crystal & symmetry & system & functional & result \\
\hline
InSbSe$_2$ & #166 & at 300 K & r2SCAN+rVV10 & median mean free path of heat-carrying phonons 5.6 nm; median v$_g$ of heat-carrying phonons 1.8 km/s; median phonon scattering time for heat-carrying modes 2.9 ps \\
ScRb$_2$Si$_4$O$_{10}$F & #87 & at 600 K & DFT-r2SCAN & median mean free path of heat-carrying phonons 0.77 nm; median v$_g$ of heat-carrying phonons 2.1 km/s; median phonon scattering time for heat-carrying modes 0.40 ps \\
Cu2ScO4 & C2/c & at 300 K & DFT-r2SCAN & median mean free path of heat-carrying phonons 43 nm; median v$_g$ of heat-carrying phonons 3.4 km/s; median phonon scattering time for heat-carrying modes 11 ps \\
HfInMnS$_3$ & #63 & at 300 K & DFT-r2SCAN & median mean free path of heat-carrying phonons 2.8 nm; median v$_g$ of heat-carrying phonons 1.6 km/s; median phonon scattering time for heat-carrying modes 1.9 ps \\
ZrGa$_5$La$_3$O$_{14}$ & #150 & at 600 K & DFT-r2SCAN & median mean free path of heat-carrying phonons 2.1 nm; median v$_g$ of heat-carrying phonons 2.1 km/s; median phonon scattering time for heat-carrying modes 0.91 ps \\
AuCa$_2$As & #225 & at 300 K & DFT-r2SCAN & median mean free path of heat-carrying phonons 3.2 nm; median v$_g$ of heat-carrying phonons 2.0 km/s; median phonon scattering time for heat-carrying modes 2.0 ps \\
TmBi2O4Cl & P4/mmm & at 300 K & DFT-r2SCAN & median mean free path of heat-carrying phonons 25 nm; median v$_g$ of heat-carrying phonons 2.2 km/s; median phonon scattering time for heat-carrying modes 11 ps \\
GeIrS & #14 & at 600 K & DFT-r2SCAN & median mean free path of heat-carrying phonons 53 nm; median v$_g$ of heat-carrying phonons 2.8 km/s; median phonon scattering time for heat-carrying modes 18 ps \\
zinc indium selenide & #111 & at 300 K & r2SCAN+rVV10 & median mean free path of heat-carrying phonons 62 nm; median v$_g$ of heat-carrying phonons 1.7 km/s; median phonon scattering time for heat-carrying modes 30 ps \\
lithium pyroarsenate & #2 & at 600 K & DFT-r2SCAN & median mean free path of heat-carrying phonons 21 nm; median v$_g$ of heat-carrying phonons 2.9 km/s; median phonon scattering time for heat-carrying modes 6.2 ps \\
ErAsSe & #62 & at 600 K & DFT-r2SCAN & median mean free path of heat-carrying phonons 7.9 nm; median v$_g$ of heat-carrying phonons 2.0 km/s; median phonon scattering time for heat-carrying modes 4.3 ps \\
HfV2O6 & C2/m & at 600 K & r2SCAN+U & median mean free path of heat-carrying phonons 12 nm; median v$_g$ of heat-carrying phonons 3.1 km/s; median phonon scattering time for heat-carrying modes 3.6 ps \\
Ca2RuH6 & Fm-3m & at 300 K & DFT-r2SCAN & median mean free path of heat-carrying phonons 46 nm; median v$_g$ of heat-carrying phonons 3.2 km/s \\
TlScTe2 & R-3m & at 300 K & r2SCAN+rVV10 & median mean free path of heat-carrying phonons 16 nm; median v$_g$ of heat-carrying phonons 1.7 km/s; median phonon scattering time for heat-carrying modes 9.4 ps \\
carobbiite (potassium fluoride) & - & at 300 K & DFT-r2SCAN & median mean free path of heat-carrying phonons 12 nm; median v$_g$ of heat-carrying phonons 2.4 km/s; median phonon scattering time for heat-carrying modes 4.4 ps \\
zinc sulfide & #156 & at 300 K & DFT-r2SCAN & median mean free path of heat-carrying phonons 310 nm; median v$_g$ of heat-carrying phonons 2.7 km/s; median phonon scattering time for heat-carrying modes 110 ps \\
PbSe & Cm & at 300 K & r2SCAN+rVV10 & median mean free path of heat-carrying phonons 12 nm; median v$_g$ of heat-carrying phonons 1.2 km/s; median phonon scattering time for heat-carrying modes 9.1 ps \\
ramsdellite MnO2 & Pnma & at 600 K & r2SCAN+U & median mean free path of heat-carrying phonons 34 nm; median v$_g$ of heat-carrying phonons 4.1 km/s; median phonon scattering time for heat-carrying modes 7.4 ps \\
TiSc$_2$CaO$_6$ & #146 & at 300 K & DFT-r2SCAN & median mean free path of heat-carrying phonons 57 nm; median v$_g$ of heat-carrying phonons 4.4 km/s; median phonon scattering time for heat-carrying modes 9.7 ps \\
D019 Mn3Ga & P63/mmc & at 300 K & DFT-r2SCAN & median mean free path of heat-carrying phonons 14 nm; median v$_g$ of heat-carrying phonons 1.9 km/s; median phonon scattering time for heat-carrying modes 7.4 ps \\
AlSr$_2$O$_3$F & #129 & at 600 K & DFT-r2SCAN & median mean free path of heat-carrying phonons 6.7 nm; median v$_g$ of heat-carrying phonons 3.2 km/s; median phonon scattering time for heat-carrying modes 2.2 ps \\
FeScTeO6 & P42nm & at 300 K & r2SCAN+U & median mean free path of heat-carrying phonons 63 nm; median v$_g$ of heat-carrying phonons 3.9 km/s; median phonon scattering time for heat-carrying modes 14 ps \\
IrSc$_6$O$_{12}$ & #148 & at 600 K & DFT-r2SCAN & median mean free path of heat-carrying phonons 21 nm; median v$_g$ of heat-carrying phonons 3.9 km/s; median phonon scattering time for heat-carrying modes 4.7 ps \\
CuLaSe$_2$ & #10 & at 300 K & r2SCAN+rVV10 & median mean free path of heat-carrying phonons 39 nm; median v$_g$ of heat-carrying phonons 2.0 km/s; median phonon scattering time for heat-carrying modes 17 ps \\